Simulation summary

When Ag₂MnNiO₄ (P2/m, monoclinic) is calculated with HSE06 hybrid DFT, the calculated least direct gap is 1.45 eV.
When Cl₉Cs₃Sc₂ (R3̄c, rhombohedral) is calculated with r2SCAN+rVV10, the mean phonon frequency (Cs) is 54 cm-1, the mean phonon frequency (Sc) is 236 cm-1 and the mean phonon frequency (Cl) is 158 cm-1.
When B20 CoGe is calculated with r2SCAN meta-GGA, the volume is 12.1 Å³ per atom.
We ran rev-vdW-DF2 on BaHgSe₂ (Pmc2₁, orthorhombic) and found that its formation energy is -1.18 eV per atom.
We ran PBE0 on the Ga_Zr–F_O pair in monoclinic O₂Zr and found that its transition level above valence band (+1/0) is 0.89 eV and its transition level above valence band (0/-2) is 5.33 eV.
When CoGa₄Ti₅ (P4/mmm, tetragonal) is calculated with r2SCAN meta-GGA (remark: metallic, and in good metals electrons carry most of the heat), the bulk over shear modulus is 1.85, the longitudinal sound speed is 5.91 km/s, the transverse sound speed is 3.31 km/s, the mean sound speed is 3.69 km/s, the Debye temperature is 445 K and the minimum lattice thermal conductivity is 1.1 W/(m K).
When Ti2FeIr (P4/mmm) is calculated with r2SCAN meta-GGA, the formation energy is -0.64 eV per atom.
When HgLu₃Ru₂ (P4/mmm, tetragonal) is calculated with r2SCAN meta-GGA, the volume is 20.0 Å³ per atom.